Calculated properties

We ran HSE06+D3(BJ) on VSeTe [P-3m1] (on the lattice of MoSeTe) and found that its DOS within ~0.4 eV of E_F is 0.147 states/eV per atom, its spin polarization near the Fermi level is -26.08 % and its maximum local spin moment is 1.380 μB.